Simulation summary

- strontium gallium fluoride (SrGaF6) in No. 225: r2SCAN meta-GGA site moments (F) 0.16 μB
- MnFe2Co intermetallic in No. 139: r2SCAN meta-GGA site moments (Mn) -3.55 μB, site moments (Fe) 2.65 μB, site moments (Co) 1.41 μB